Compound, Symmetry, Functional, Result
trigonal Pb₃Hg₅S₈, P3m1, PET-OMat-S (machine-learned potential), volume of the conventional unit cell 482.8 Å³; number of formula units Z 1
KLuS2, R-3m, PET-OMAD-S (machine-learned potential), "volume of the conventional unit cell (hexagonal axes, Z = 3) 288.8 Å³; volume per atom 24.07 Å³"
monoclinic ordered ZrSe₁.₅Te₀.₅, Cc, HSE06+D3, volume of the conventional unit cell (24 atoms) 679.9 Å³
TiB, Pnma, MACE-MPA-0 (machine-learned potential), volume of the conventional unit cell 83.81 Å³; number of formula units Z 4
In4SnGeS2, I-4, PET-OMAD-S+D3(BJ) (machine-learned potential), volume of the conventional unit cell (16 atoms) 449.4 Å³
tetragonal SrPbSi₂O₆, P4/mmm, MACE-MPA-0 (machine-learned potential), volume of the conventional unit cell 103.4 Å³; number of formula units Z 1
Mg3RuO4, I-43m, DFT (r2SCAN), volume of the conventional unit cell 609.9 Å³; number of atoms in the cell 64
CaCdO2, P4/mmm, vdW-DF-cx, volume of the conventional unit cell 53.28 Å³; number of formula units Z 1; volume per atom 13.32 Å³
hexagonal In₂GaAlO₆, P6̄m2, PET-OMAD-S (machine-learned potential), volume of the conventional unit cell 112.6 Å³; number of formula units Z 1; volume per atom 11.26 Å³
rock-salt lanthanum arsenide, -, DFT (r2SCAN), volume of the conventional unit cell 238.0 Å³; number of formula units Z 4
trigonal ordered In₀.₂₅Al₀.₇₅Sb₀.₇₅As₀.₂₅, P3m1, DFT-PBEsol, volume of the conventional unit cell 231.1 Å³; number of atoms in the cell 8
NaAlMo2O8, P-3m1, DFT (r2SCAN), volume of the conventional unit cell (Z = 1) 166.7 Å³